Calculated properties

HSE06 predicts that a substitutional Si impurity at the Ga site in CaGa2O4 (space group Pna21, #33) (site 4a: 0.09 0.69 0.67) (remark: further charges may be stable) has a charge-state transition level (+/0) referenced to the VBM of 4.83 eV and a charge-state transition level (+/0) under the CBM of 0.04 eV.

r2SCAN with HSE06 band edges predicts that a substitutional Cl impurity at the O site in Mg3TeO6 (space group R3, #146) (9b position, fractional coordinates 0.05, 0.37, 0.28) has a charge-state transition level (+/0) referenced to the VBM of 4.02 eV, a charge-state transition level (+/0) under the CBM of 1.01 eV, a charge-state transition level (0/-) referenced to the VBM of 4.24 eV and a charge-state transition level (0/-) under the CBM of 0.79 eV.

HSE06 predicts that a substitutional N impurity at the S site adjacent to a Mo vacancy defect in molybdenite (MoS2) (space group P63/mmc, #194) (remark: the host may rearrange around N_S–v_Mo(-2); the host may rearrange around N_S–v_Mo(-3); N_S–v_Mo(-3) may not be converged; N_S–v_Mo can rearrange into a lower defect) has a charge-state transition level (2-/3-) referenced to the VBM of 1.31 eV and a charge-state transition level (2-/3-) under the CBM of 0.13 eV.

HSE06 predicts that a Te vacancy defect in Ag2Al2Te3S (space group C2, #5) (site 2a: 0 0.7 0) has a charge-state transition level (2+/0) referenced to the VBM of 0.64 eV, a charge-state transition level (2+/0) under the CBM of 1.52 eV, a charge-state transition level (0/-) referenced to the VBM of 1.47 eV, a charge-state transition level (0/-) under the CBM of 0.69 eV, a charge-state transition level (-/2-) referenced to the VBM of 1.67 eV and a charge-state transition level (-/2-) under the CBM of 0.49 eV.

r2SCAN+rVV10 with HSE06 band edges gives an Al vacancy defect in Sr3AlAs3 (space group Cmce, #64) (remark: further charges may be stable) a charge-state transition level (2-/3-) referenced to the VBM of 0.78 eV and a charge-state transition level (2-/3-) under the CBM of 0.80 eV.

r2SCAN+rVV10 with HSE06 band edges predicts that a substitutional Ba impurity at the Cs site in CsYCdSe3 (space group Cmcm, #63) (remark: further charges may be stable) has a charge-state transition level (+/-) referenced to the VBM of 2.75 eV and a charge-state transition level (+/-) under the CBM of 0.39 eV.

r2SCAN+rVV10 with HSE06 band edges predicts that a Se antisite on the Cd site in ordered Cd0.8Zn0.2Se (space group R3m, #160) (site 3a: 0 0 0.4) has a charge-state transition level (2+/+) referenced to the VBM of 0.14 eV, a charge-state transition level (2+/+) under the CBM of 1.44 eV, a charge-state transition level (+/0) referenced to the VBM of 0.45 eV, a charge-state transition level (+/0) under the CBM of 1.12 eV, a charge-state transition level (0/-) referenced to the VBM of 1.30 eV and a charge-state transition level (0/-) under the CBM of 0.27 eV.

r2SCAN with HSE06 band edges gives a substitutional Sb impurity at the Ge site in Ag2SnGeS4 (space group Pmn21, #31) a charge-state transition level (+/-) referenced to the VBM of 1.19 eV and a charge-state transition level (+/-) under the CBM of 1.01 eV.

DD-RSH-CAM predicts that a substitutional F impurity at the O site in MoO3 (space group P63/m, #176) (6h position, fractional coordinates 0.01, 0.28, 0.25) (remark: further charges may be stable) has a charge-state transition level (+/0) referenced to the VBM of 3.42 eV and a charge-state transition level (+/0) under the CBM of 2.61 eV.

DD-RSH-CAM predicts that a Sr antisite on the W site in tetragonal SrWO4 has a charge-state transition level (0/-) referenced to the VBM of 3.29 eV, a charge-state transition level (0/-) under the CBM of 4.63 eV, a charge-state transition level (3-/4-) referenced to the VBM of 4.49 eV and a charge-state transition level (3-/4-) under the CBM of 3.43 eV.

HSE06 predicts that a Ge vacancy defect in ordered Ge0.125Si0.875 (space group P-43m, #215) has a charge-state transition level (+/0) referenced to the VBM of 0.00 eV, a charge-state transition level (+/0) under the CBM of 0.96 eV, a charge-state transition level (0/-) referenced to the VBM of 0.82 eV and a charge-state transition level (0/-) under the CBM of 0.15 eV.

DD-RSH-CAM gives a substitutional N impurity at the Te site in CsHoCdTe3 (space group Cmcm, #63) (site (0, 0.38, 0.54), multiplicity 8, Wyckoff letter f) (remark: 4f levels left out) a charge-state transition level (+/-) referenced to the VBM of 0.63 eV and a charge-state transition level (+/-) under the CBM of 1.91 eV.

DD-RSH-CAM gives a substitutional Br impurity at the O site in anatase TiO2 (remark: further charges may be stable) a charge-state transition level (+/0) referenced to the VBM of 4.10 eV.

HSE06 gives Ti on Al's site in CaAlSiO4F (space group C2/c) a charge-state transition level (+/0) referenced to the VBM of 3.28 eV, a charge-state transition level (+/0) under the CBM of 3.99 eV, a charge-state transition level (0/-) referenced to the VBM of 5.89 eV, a charge-state transition level (0/-) under the CBM of 1.38 eV, a charge-state transition level (-/3-) referenced to the VBM of 7.26 eV and a charge-state transition level (-/3-) under the CBM of 0.00 eV.

HSE06 predicts that a substitutional Br impurity at the Se site in GaSe2 (space group P1, #1) (site 1a: 0.5 0.89 0.24) has a charge-state transition level (+/-) referenced to the VBM of 1.01 eV and a charge-state transition level (+/-) under the CBM of 0.59 eV.

r2SCAN with HSE06 band edges gives N on S's site in Ga4SnS7 (space group Pc) (site 2a at 0.22 0.24 0.93) (remark: further charges may be stable) a charge-state transition level (0/-) referenced to the VBM of 0.78 eV and a charge-state transition level (0/-) under the CBM of 2.47 eV.

HSE06 gives a substitutional Sb impurity at the Sn site in Be2Sn2As3P (space group C2, #5) a charge-state transition level (+/0) referenced to the VBM of 1.09 eV and a charge-state transition level (+/0) under the CBM of 0.27 eV.

r2SCAN with HSE06 band edges gives a substitutional Ag impurity at the Hf site in monoclinic HfO2 (space group P21/c, #14) a charge-state transition level (-/2-) referenced to the VBM of 2.19 eV, a charge-state transition level (-/2-) under the CBM of 3.50 eV, a charge-state transition level (2-/3-) referenced to the VBM of 3.02 eV and a charge-state transition level (2-/3-) under the CBM of 2.67 eV.

HSE06 predicts that a substitutional Mg impurity at the Sc site in MgAgAs-type ScAuSn has a charge-state transition level (0/-) referenced to the VBM of 0.03 eV and a charge-state transition level (0/-) under the CBM of 0.28 eV.

r2SCAN+rVV10 with HSE06 band edges predicts that a substitutional Se impurity at the I site in RbI3 (space group Pnma, #62) (on the 4c site with fractional coordinates (0.13, 0.25, 0.54)) has a charge-state transition level (+/0) referenced to the VBM of 1.03 eV, a charge-state transition level (+/0) under the CBM of 1.55 eV, a charge-state transition level (0/-) referenced to the VBM of 1.05 eV and a charge-state transition level (0/-) under the CBM of 1.53 eV.

HSE06 gives a substitutional Tb impurity at the Ag site in K2Ag4S3 (space group C2/m, #12) (lattice site 4i, frac. coords [0.48, 0, 0.87]) (remark: further charges may be stable; 4f levels left out) a charge-state transition level (2+/+) referenced to the VBM of 0.79 eV, a charge-state transition level (2+/+) under the CBM of 0.09 eV, a charge-state transition level (+/0) referenced to the VBM of 0.86 eV and a charge-state transition level (+/0) under the CBM of 0.02 eV.

HSE06 gives interstitial O in ordered Hf0.5Zr0.5O2 (space group P-1, #2) a charge-state transition level (2+/+) referenced to the VBM of 0.94 eV, a charge-state transition level (2+/+) under the CBM of 4.49 eV, a charge-state transition level (+/0) referenced to the VBM of 0.94 eV, a charge-state transition level (+/0) under the CBM of 4.49 eV, a charge-state transition level (0/2-) referenced to the VBM of 2.51 eV and a charge-state transition level (0/2-) under the CBM of 2.92 eV.

HSE06 gives a substitutional H impurity at the N site in Al0.5N0.5 glass (site-to-site average) (remark: this method failed its lab check in oxides; a learned potential made the glass) a charge-state transition level (2+/+) referenced to the VBM of 2.06 eV, a charge-state transition level (2+/+) under the CBM of 1.46 eV, a charge-state transition level (+/0) referenced to the VBM of 1.58 eV, a charge-state transition level (+/0) under the CBM of 1.93 eV, a charge-state transition level (2+/0) referenced to the VBM of 1.82 eV and a charge-state transition level (2+/0) under the CBM of 1.70 eV.

r2SCAN gives a substitutional Ca impurity at the Zr site adjacent to a substitutional Ta impurity at the Zr site in monoclinic ZrO2 (remark: the host may rearrange around Ca_Zr–Ta_Zr(+1)) a charge-state transition level (+/-) referenced to the VBM of 0.33 eV.